At the r2SCAN+rVV10 level, the trigonal La2O2S(01-11)/rhombohedral RbDyS2(10-11) interface shows a work of separation of 0.93 J/m², a shortest distance across of 2.24 Å and an interface dipole of 0.48 eV.
According to r2SCAN+rVV10, the tetragonal InGaSb2(001) [zincblende (100)]/cubic Ag3PO4(100) interface has a work of separation of 1.40 J/m² and a shortest distance across of 2.02 Å.
According to r2SCAN+rVV10, the tetragonal Fe2B(001)/rhombohedral RhF3(01-12) interface (remark: this method failed a lab check: work of separation) has a work of separation of 2.45 J/m².
According to r2SCAN+rVV10, HfO2(001) (tetragonal zirconia type) with an AgMg(110) overlayer (remark: this method failed a lab check: a work of adhesion's change between two substrates) has a work of separation of 0.980 J/m², a work of adhesion (at most twice the metal's surface energy) of 0.984 J/m² and a contact angle of 95.6 degrees.
At the r2SCAN+rVV10 level, wurtzite-structured GaN(10−10) with a Zn(0001) overlayer (remark: this method failed its lab check) shows a work of separation of 1.27 J/m², a work of adhesion (at most twice the metal's surface energy) of 1.15 J/m² and a contact angle of 0 degrees.
At the r2SCAN+rVV10 level, the NaCl-type LiH(100)/cubic CdS(110) interface shows a work of separation of 0.50 J/m², a shortest distance across of 1.93 Å and an interface dipole of -1.48 eV.
According to r2SCAN+rVV10, C2/m As2Te3(100) on R-3m Ba3Nb2O8(0001) has a work of separation of 0.29 J/m², a shortest distance across of 2.58 Å and an interface dipole of 1.15 eV.
According to r2SCAN+rVV10, the hexagonal PrBr3(10-11)/L-Mg2NF(001) interface has a work of separation of 0.46 J/m², a shortest distance across of 2.42 Å and an interface dipole of 1.65 eV.
At the r2SCAN+rVV10 level, the cubic BaSe(100)/monoclinic NdNbO4(110) interface shows a work of separation of 0.799 J/m², a shortest distance across of 2.72 Å and an interface dipole of 0.672 eV.
According to r2SCAN+rVV10, the hexagonal V2AlC(0001)/trigonal Ge2Sb2Te5(0001) interface (remark: this method failed a lab check: work of separation) has a work of separation of 1.97 J/m².
At the r2SCAN+rVV10 level, Ti-terminated Mn5Si3-structured Ti5Si3(0001) with a Ru(0001) overlayer (remark: this method failed its lab check) shows a work of separation of 4.78 J/m², a work of adhesion (at most twice the metal's surface energy) of 4.78 J/m² and a contact angle of 62 degrees.
According to r2SCAN+rVV10, the trigonal SiTe2(10-10)/antifluorite Rh2P(111) interface has a work of separation of 1.80 J/m², a shortest distance across of 2.33 Å and a contact potential of 0.04 eV.
At the r2SCAN+rVV10 level, the cubic CsPbCl3(100)/cubic SrTiO3(100) interface shows a work of separation of 1.06 J/m², a shortest distance across of 2.60 Å and an interface dipole of 0.215 eV.
At the r2SCAN+rVV10 level, the hcp Lu(10-10)/orthorhombic GeAsSe(001) interface (remark: this method failed a lab check: work of separation) shows a work of separation of 2.79 J/m².
At the r2SCAN+rVV10 level, the cubic YH2(111)/hexagonal BeO(11-20) interface (remark: this method failed a lab check: work of separation) shows a work of separation of 1.22 J/m².
At the r2SCAN+rVV10 level, rock salt-structured KCl(001) with a Ta(110) overlayer (remark: this method failed a lab check: a work of adhesion's change between two substrates) shows a work of separation of 0.370 J/m², a work of adhesion (at most twice the metal's surface energy) of 0.368 J/m² and a contact angle of 151 degrees.
According to r2SCAN+rVV10, Fm-3m CaF2(111) on Immm RbO(011) has a work of separation of 0.172 J/m², a shortest distance across of 2.93 Å and an interface dipole of 0.412 eV.
According to r2SCAN+rVV10, the trigonal La2O3(0001)/rhombohedral CsICl2(10-11) interface has a work of separation of 0.54 J/m², a shortest distance across of 1.99 Å and an interface dipole of -1.53 eV.
At the r2SCAN+rVV10 level, the rock-salt MgO(100)/cubic BaSe(100) interface shows a work of separation of 0.428 J/m², a shortest distance across of 2.90 Å and an interface dipole of -0.0825 eV.
At the r2SCAN+rVV10 level, P-1 In4Sn3O12(001) on C2/c Y2SiO5(11-1) shows a work of separation of 1.78 J/m², a shortest distance across of 2.02 Å and an interface dipole of 1.20 eV.
At the r2SCAN+rVV10 level, Ir(111) on Ta-ended TaB2(0001) (aluminium diboride structure) (remark: this method failed its lab check) shows a work of separation of 6.51 J/m², a work of adhesion (at most twice the metal's surface energy) of 5.81 J/m² and a contact angle of 0 degrees.
At the r2SCAN+rVV10 level, the hexagonal PtSb(10-10)/h-YInO3(11-20) interface (remark: this method failed a lab check: work of separation) shows a work of separation of 0.71 J/m².
At the r2SCAN+rVV10 level, Fm-3m Cu(111) on P4/nmm NaMgAs(001) (remark: this method failed a lab check: work of separation) shows a work of separation of 0.717 J/m².
According to r2SCAN+rVV10, the γ-Sr2GeSe4(100)/cubic MnS(100) interface has a work of separation of 0.437 J/m², a shortest distance across of 2.81 Å and an interface dipole of -0.786 eV.